DFT results

compound	symmetry	method	result
fluorite-type AuGa2	-	r2SCAN	volume of the unit cell (Z = 4) 227.5 Å³; volume per atom 18.96 Å³
SrSn4S5 (strontium tin sulfide)	Immm, #71	PET-OMAD-S (machine-learned potential)	unit-cell volume (20 atoms) 487.0 Å³
ordered Mg0.25Zn0.25Cd0.5Te	Cm, #8	revPBE0	unit cell volume 542.7 Å³; number of atoms in the cell 16; volume per atom 33.92 Å³
Na2Nb2O3Se3	R3, #146	PBE	cell volume (hexagonal axes) 558.3 Å³; number of formula units Z 3
HfVTe (hafnium vanadium telluride)	P4/nmm, #129	r2SCAN	unit-cell volume (6 atoms) 137.5 Å³
Y-Ru-Au compound Y2Ru3Au	R-3m, #166	PET-OMat-S (machine-learned potential)	unit cell volume (hexagonal axes, Z = 3) 332.5 Å³; volume per atom 18.47 Å³
Al4P2AsSb	Cm	GFN1-xTB (tight binding)	unit cell volume 354.6 Å³; number of atoms in the cell 16
RuOClF	Imm2, #44	r2SCAN+rVV10	volume of the conventional unit cell 118.9 Å³; number of atoms in the cell 8
CaMg4Y	F-43m	PBE	unit cell volume (Z = 4) 642.9 Å³; volume per atom 26.79 Å³
Hg7S2Se2Te3	R3m, #160	r2SCAN	conventional cell volume (hexagonal axes, Z = 3) 1307 Å³; volume per atom 31.12 Å³
Nb-Mo-Ni compound NbMoNi6	Pmm2, #25	r2SCAN	conventional cell volume 94.24 Å³; number of formula units Z 1
HfTa2Te6 (hafnium tantalum telluride)	C2/m, #12	optB86b-vdW	unit cell volume 495.4 Å³; number of atoms in the cell 18